DFT results

According to DFT (r2SCAN), InRh2La2 (P4/mbm, no. 127) has a Drude plasma frequency in the a direction of 2.4 eV and a Drude plasma energy ħω_p in the c direction of 3.4 eV.

At the DFT (r2SCAN) level, D03 Mg3Pr shows an unscreened plasma frequency of 4.3 eV, a Fermi velocity v_F (rms) of 0.64 ×10⁶ m/s, a density of states at the Fermi level for both spins of 0.45 per eV per atom, an electron–phonon coupling constant λ of 0.31, a transport electron-phonon coupling constant of 0.33 and a phonon energy ħω where cumulative λ_tr(ω) reaches λ_tr/2 of 9.0 meV.

At the PBEsol + SOC level, Au2SrSi2 (I4/mmm, no. 139) shows an unscreened plasma frequency of 5.4 eV, a Fermi velocity v_F (rms) of 0.84 ×10⁶ m/s, a density of states at the Fermi level for both spins of 0.31 per eV per atom, an electron–phonon coupling constant λ of 0.44, a transport electron-phonon coupling constant of 0.45 and a phonon energy ħω where cumulative λ_tr(ω) reaches λ_tr/2 of 8.0 meV.

According to DFT (r2SCAN), SmCuPb (P63mc) has an unscreened plasma frequency of 1.8 eV, a Fermi velocity v_F (rms) of 0.48 ×10⁶ m/s, a ħω_ln of 11 meV, an Allen–Dynes root-mean-square phonon frequency ω_2 of 12 meV, a λ⟨ω²⟩ of 13 meV² and a phonon energy at 50% of the integrated e-ph coupling strength λ of 12 meV.

At the DFT (r2SCAN) level, Be2CaGe2 (P4/nmm, no. 129) shows an unscreened plasma frequency of 5.4 eV, a Fermi velocity v_F (rms) of 1.16 ×10⁶ m/s, a density of states at the Fermi level for both spins of 0.13 per eV per atom, an electron–phonon coupling constant λ of 0.27, a transport electron-phonon coupling constant of 0.33 and a phonon energy ħω where cumulative λ_tr(ω) reaches λ_tr/2 of 19 meV.

According to DFT (r2SCAN), Au5MgCa (I-4m2, no. 119) has an unscreened plasma frequency of 5.2 eV, a Fermi velocity v_F (rms) of 0.79 ×10⁶ m/s, a density of states at the Fermi level for both spins of 0.32 per eV per atom, an electron–phonon coupling constant λ of 0.39, a transport electron-phonon coupling constant of 0.39 and a phonon energy ħω where cumulative λ_tr(ω) reaches λ_tr/2 of 7.4 meV.

According to DFT (r2SCAN), Mg2BaGe2 (I4/mmm, no. 139) has a Drude plasma frequency in the a direction of 1.9 eV and a Drude plasma energy ħω_p in the c direction of 1.9 eV.

According to DFT (r2SCAN), PdNdAs (P63/mmc, no. 194) has a Drude plasma frequency in the a direction of 2.2 eV and a Drude plasma energy ħω_p in the c direction of 1.2 eV.